Formula, Symmetry, Method, Result
calcium yttrium copper sulfide CaYCuS₃, Pnma, r²SCAN shifted to the HSE06 gap, zero-frequency electronic refractive index 2.46; electronic contribution to the dielectric constant 6.05; n at 589 nm 2.62; long-wavelength Δn 0.056; birefringence at a wavelength of 589 nm 0.050; direct absorption edge (α = 1 μm⁻¹) 2.82 eV
CaMoB₂O₆, C2/c, r²SCAN+U shifted to the HSE06 gap, zero-frequency electronic refractive index 1.93; electronic contribution to the dielectric constant 3.72; n at 589 nm 2.06; long-wavelength Δn 0.118; birefringence at a wavelength of 589 nm 0.190; direct absorption edge (α = 1 μm⁻¹) 2.16 eV
yttrium indium oxide Y₃InO₆, Cmc2₁, r²SCAN shifted to the HSE06 gap, zero-frequency electronic refractive index 1.97; electronic contribution to the dielectric constant 3.87; n at 589 nm 2.01; long-wavelength Δn 0.075; birefringence at a wavelength of 589 nm 0.083; ν_d 33
AlLi₄AsO₆, C2, r²SCAN shifted to the HSE06 gap, zero-frequency electronic refractive index 1.74; electronic contribution to the dielectric constant 3.04; n at 589 nm 1.76; long-wavelength Δn 0.027; birefringence at a wavelength of 589 nm 0.028; ν_d 66
sodium barium scandium fluoride NaBaScF₆, P3̄1c, r²SCAN shifted to the HSE06 gap, zero-frequency electronic refractive index 1.43; electronic contribution to the dielectric constant 2.05; n at 589 nm 1.44; long-wavelength Δn 0.002; birefringence at a wavelength of 589 nm 0.002; ν_d 82
bismuth indium fluoride BiInF₆, R3̄, r²SCAN shifted to the HSE06 gap, zero-frequency electronic refractive index 1.58; electronic contribution to the dielectric constant 2.49; n at 589 nm 1.60; long-wavelength Δn 0.012; birefringence at a wavelength of 589 nm 0.013; ν_d 42
C9H4Ag2N2O3, C2/c, r²SCAN+rVV10 shifted to the HSE06 gap, zero-frequency electronic refractive index 1.96; electronic contribution to the dielectric constant 3.85; n at 589 nm 2.09; long-wavelength Δn 0.413; birefringence at a wavelength of 589 nm 0.457; direct absorption edge (α = 1 μm⁻¹) 2.51 eV
C₅H₆O₃, P2₁2₁2₁, r²SCAN+rVV10 shifted to the HSE06 gap, zero-frequency electronic refractive index 1.60; electronic contribution to the dielectric constant 2.57; n at 589 nm 1.62; long-wavelength Δn 0.140; birefringence at a wavelength of 589 nm 0.148; ν_d 61
Nb₂O₁₄S₃, Pna2₁, r²SCAN shifted to the HSE06 gap, zero-frequency electronic refractive index 1.77; electronic contribution to the dielectric constant 3.12; n at 589 nm 1.80; long-wavelength Δn 0.092; birefringence at a wavelength of 589 nm 0.093; ν_d 35
Sr5VN5, Pbcm, r²SCAN shifted to the HSE06 gap, zero-frequency electronic refractive index 2.39; electronic contribution to the dielectric constant 5.73; n at 589 nm 2.60; long-wavelength Δn 0.041; birefringence at a wavelength of 589 nm 0.049; direct absorption edge (α = 1 μm⁻¹) 2.73 eV
cerium rhodium selenide CeRhSe₃, Pnma, r²SCAN shifted to the HSE06 gap, zero-frequency electronic refractive index 4.09; electronic contribution to the dielectric constant 16.7; n at 589 nm 3.79; long-wavelength Δn 0.609; birefringence at a wavelength of 589 nm 0.514; direct absorption edge (α = 1 μm⁻¹) 0.92 eV
Rb₂SnI₆ (rubidium hexaiodostannate), Fm3̄m, r²SCAN+rVV10 shifted to the HSE06 gap, zero-frequency electronic refractive index 2.18; electronic contribution to the dielectric constant 4.77; n at 589 nm 2.21; direct absorption edge (α = 1 μm⁻¹) 1.26 eV; calculated absorption onset energy minus bandgap 0.58 eV; direct absorption edge (α = 10 μm⁻¹) 2.23 eV
VAlAsO₆, P4₂nm, r²SCAN+U shifted to the HSE06 gap, zero-frequency electronic refractive index 2.15; electronic contribution to the dielectric constant 4.61; n at 589 nm 2.22; long-wavelength Δn 0.132; birefringence at a wavelength of 589 nm 0.146; ν_d 21
rubidium dysprosium thulium sulfide Rb₃Dy₂TmS₆, C2/m, r²SCAN+rVV10 shifted to the HSE06 gap, zero-frequency electronic refractive index 2.15; electronic contribution to the dielectric constant 4.62; n at 589 nm 2.24; long-wavelength Δn 0.083; birefringence at a wavelength of 589 nm 0.105; ν_d 16
gadolinium hafnium fluoride GdHfF₇, P2₁, r²SCAN shifted to the HSE06 gap, zero-frequency electronic refractive index 1.46; electronic contribution to the dielectric constant 2.12; n at 589 nm 1.46; long-wavelength Δn 0.011; birefringence at a wavelength of 589 nm 0.012; ν_d 110
rubidium actinium bismuth sulfide Rb₃AcBi₂S₆, C2/m, r²SCAN shifted to the HSE06 gap + spin-orbit coupling, zero-frequency electronic refractive index 2.54; electronic contribution to the dielectric constant 6.48; n at 589 nm 2.87; long-wavelength Δn 0.197; birefringence at a wavelength of 589 nm 0.315; direct absorption edge (α = 1 μm⁻¹) 2.55 eV